monoclinic Ag3Cu4 (C2/m, no. 12) by r2SCAN => states at the Fermi level 0.27 per eV per atom
triclinic FeMg3Ca4Si8O24 (P1, no. 1) by r²SCAN+U => field gradient Vzz (Fe) 19.1 ×10²¹ V/m², field gradient's asymmetry (Fe) 0.14
tetragonal MnKTe2 (I-4m2, no. 119) by r²SCAN+rVV10 => permittivity at 633 nm (ε1) 2.7, permittivity at 633 nm (ε2) 0.23
rhombohedral Zr5Sc2O13 (R3, no. 146) by r2SCAN => powder d 0.26 pm/V, largest d with pump and harmonic polarised alike 0.39 pm/V, Miller ratio 0.005 pm/V
tetragonal Cu3LiBr4 (I-42m, no. 121) by r2SCAN => formation energy -0.68 eV/atom
hexagonal FeTi6Ge2 (P-62m, no. 189) by r2SCAN => density 5.77 g/cm³
monoclinic Au4Mg2Ba3 (C2/m, no. 12) by r2SCAN => elastic constant (C44) 11.7 GPa, elastic constant (C55) 13.9 GPa, elastic constant (C66) 19.8 GPa, elastic constant (C15) 5.3 GPa, elastic constant (C25) -0.5 GPa, elastic constant (C35) 1.0 GPa
Hf (0001)/orthorhombic perovskite-type SrHfO3 (001) by r²SCAN+rVV10 (remark: this method failed a lab check: a work of adhesion's change between two substrates) => work of separation 2.16 J/m², work of adhesion (at most twice the metal's surface energy) 2.16 J/m², contact angle 90 degrees
Na3Ag3Bi2 (R-3m) by r2SCAN (remark: doubtful) => mean electron effective mass 0.12 m_e
monoclinic ordered NbMo0.5W0.5Se4 (Pm, no. 6), -2% (001) biaxial strain by LDA (remark: doubtful: the cells may differ in a second way, such as a distortion that only some of them made, so their differences needn't come from the stated change) => density of states within about 0.4 eV of the Fermi level 0.434 states/eV per atom
Cs3Ag2I (P4/mmm) by r2SCAN => lowest optical phonon at the zone centre (negative if imaginary) 25.88 cm⁻¹
orthorhombic V2Ag2O7 (Fdd2, no. 43) by r2SCAN => electron mass (along b) 6.9 m_e, electron mass (along c) 11 m_e, electron mass (along a) 34 m_e
rutile SnO2 (P42/mnm) by r2SCAN => energy relative to the Pnma structure -170.5 meV/atom
orthorhombic zirconium oxydifluoride (Pnna, no. 52) by r2SCAN => elastic constant (C11) 47.4 GPa, elastic constant (C12) 12.1 GPa, elastic constant (C13) 41.1 GPa, elastic constant (C22) 38.1 GPa, elastic constant (C23) 31.5 GPa, elastic constant (C33) 76.4 GPa
orthorhombic Co3ZnF8 (C222, no. 21), at a temperature of 300 K by r²SCAN+U => frequency below which heat is carried (50%) 54 cm-1, frequency below which heat is carried (90%) 152 cm-1
tetragonal ordered Cs0.5Rb0.5MgSb (P4mm, no. 99), neutral vacant Mg site, 24-site supercell by HSE06 (remark: doubtful: the moment doesn't fit the electron count, so bands are partly filled on this k-mesh) => calculated widest gap near the Fermi level 0.874 eV, calculated gap between filled and empty levels 0.000 eV, net spin moment of the cell 1.5 μB, largest spin moment on one atom 0.248 μB
monoclinic ScBiS3 (P2_1/m, no. 11) by GW (G0W0@r²SCAN) => calculated least direct gap 2.40 eV, quasiparticle weight at valence top 0.76, quasiparticle weight at conduction bottom 0.77, calculated band gap with spin-orbit coupling 1.80 eV, calculated least direct gap with spin-orbit coupling 2.13 eV
tetragonal NbLaMg2O6 (I4/m, no. 87) by PBEsol => lowest optical phonon at the zone centre (negative if imaginary) -289.4 cm⁻¹, mean electronic relative permittivity 5.173, long-wavelength refractive index (mean over directions) 2.274
trigonal Ni2RhTe6 (P-31m, no. 162), (10-10) surface, slab thickness = 11.6 Å by vdW-DF3-opt1 (remark: doubtful: it includes the strain energy of another functional's geometry) => surface energy 0.83 J/m2
chalcopyrite-type zinc tin antimonide, Al at the Sn position, Δμ at the growth limit of lowest defect ΔHf by r²SCAN+rVV10 with HSE06 band edges => formation energy with Fermi level in mid gap -0.08 eV
triclinic C16H14N2O4S (P-1, no. 2) by r²SCAN+rVV10 => nearest neighbours (H–N) 1.02 Å, nearest neighbours (C–H) 1.08 Å, nearest neighbours (C–O) 1.21 Å, nearest neighbours (C–C) 1.38 Å, nearest neighbours (C–N) 1.39 Å, nearest neighbours (O–S) 1.44 Å
Na4CdAs2 (R-3m) by PET-OMAD-S+D3(BJ) (machine-learned potential) (remark: without LO-TO splitting) => highest zone-center phonon frequency 274 cm-1
orthorhombic CdMg2S3 (Fdd2, no. 43), N at the S position, 16b site (0.0, 0.25, 0.37), under growth conditions most favorable to the defect by r²SCAN with HSE06 band edges => formation energy with Fermi level at valence band top (charge +3) 1.99 eV, formation energy with Fermi level at valence band top (charge +2) 2.06 eV, formation energy with Fermi level at valence band top (charge +1) 2.63 eV, formation energy with Fermi level at valence band top (charge 0) 3.34 eV, formation energy with Fermi level at valence band top (charge -1) 4.41 eV
triclinic Ge7Si25 (P1, no. 1), (02-3) surface, Ge2Si14-terminated, with Ge5Si11 beneath by r2SCAN => work function 4.78 eV
wurtzite indium monophosphide (P6_3mc, no. 186) by r²SCAN+rVV10 shifted to the HSE06 gap => calculated onset above band gap 0.09 eV, onset of direct absorption at 10 per μm 2.96 eV, direct absorption at 589 nm 4.3 per μm, efficiency of an ideal solar cell 0.5 μm thick by direct absorption 29.0 %
tetragonal AlBeNa4Si4O12Cl (I-4, no. 82), at a temperature of 600 K by r2SCAN => cubic forces at classical thermal displacements percent of harmonic 21, four phonon percent of heat carrying phonons scattering 22, tunnelling percent of conductivity 37
monoclinic In2Mg2NaCl7 (C2/m, no. 12) by HSE06 => calculated band gap 4.17 eV
monoclinic ScPdLa2O6 (C2/m, no. 12) by r2SCAN => mean electron effective mass 2.80 m_e
tetragonal AuPt2Mg3 (P4/mmm, no. 123) by r2SCAN => resistivity rise at 300 K 0.35 % per K, resistivity at 77 K 1.1 μΩ cm, resistivity of 8nm wire along best of three axes at 300 K 16 μΩ cm, current weighted mean free path at 300 K 28 nm, Drude lifetime at 300 K 21 fs, electronic thermal conductivity by Wiedemann Franz at 300 K 140 W/(m K)
rhombohedral SiP2Se6 (R3, no. 146) by r²SCAN+rVV10 => shear modulus 16.8 GPa, Young's modulus 41.4 GPa, Poisson ratio 0.23, density 4.28 g/cm³, hydrostatic bulk modulus 21.5 GPa, universal anisotropy index 4.1
ScVSbO6 (C2/c) by r²SCAN+U => Curie temperature 12 K, mean field temperature 21 K, Curie Weiss temperature 21 K, magnon bandwidth 21 meV, spin wave stiffness 22 meV Å², exchange stiffness 0.08 pJ/m
monoclinic Al2Sc2YN5 (C2/m, no. 12), +0.5% (001) biaxial strain by r2SCAN => longest distance from Sc to its first shell of neighbours 2.336 Å, strain normal to the (001) plane -0.194 %